DFT results

r2SCAN+SOC gives FeCoS4 (P21/c) an orbital moments (spins along b, Fe) of 0.006 μB.
r2SCAN+SOC predicts that FeCoNi4S8 (F-43m) has an orbital moments (spins along a, Ni) of 0.041 μB, an orbital moments (spins along a, Co) of 0.080 μB and an orbital moments (spins along a, Fe) of 0.039 μB.
r2SCAN+SOC predicts that Bi2FeZr3Sc3 (P-62m) has an orbital moments (spins along c, Sc) of -0.003 μB and an orbital moments (spins along c, Zr) of 0.001 μB.
r2SCAN+SOC predicts that CuNi9Ti2 (P4/mmm) has an orbital moments (spins along c, Ti) of -0.003 μB, an orbital moments (spins along c, Cu) of 0.005 μB, an orbital moments (spins along a, Ti) of -0.002 μB and an orbital moments (spins along a, Cu) of 0.004 μB.